Computed values

Crystal, Symmetry, Functional, Reflectance (450 nm) [%], Reflectance (550 nm) [%], Reflectance (633 nm) [%], Reflectance (650 nm) [%]
LaRu2GeN, #63, DFT (r2SCAN), 53, 50, 52, 52
Ba3Au2, #164, DFT (r2SCAN), 32, 57, 60, 63
ScRu4ZnGa2, P4/mmm, DFT (r2SCAN), 48, 39, 45, 47
Zr4AuZn5, #12, DFT (r2SCAN), 44, 46, 52, 53